Computed values

| Crystal | Symmetry | System | Theory | Result |
|---|---|---|---|---|
| B2NP | Cm | - | r²SCAN+D3(BJ) | formation energy from the elements -0.4 eV atom⁻¹ |
| LiFeCr4O8 | F-43m | - | r²SCAN+U | formation energy from the elements -2.3 eV atom⁻¹ |
| Mg3Ga2As4 | C2 | - | r²SCAN+rVV10 | mass per unit volume 4.05 g/cm3; energy above the convex hull of competing phases 120 meV/atom; cohesive energy (E_coh) 3.15 eV atom⁻¹ |
| CoFeF6 | P2/m | double counting: following, kelvin: 600 | PBEsol+DMFT at 600 K | DMFT magnetic-ion character of the band-edge states (lesser of the two edge values, 0 if there is no gap or a broad band defines it) 81 % |